DFT results

Formula	Space group	Functional	Result
monoclinic ScYSe3	C2/m	r2SCAN+rVV10	distance to the next valence band 0.14 eV
orthorhombic Mo3O7F2	Amm2	r²SCAN	density 4.31 g/cm³; energy above competing phases -23 meV/atom; cohesive energy 5.50 eV/atom; states at Fermi level 0.17 per eV per atom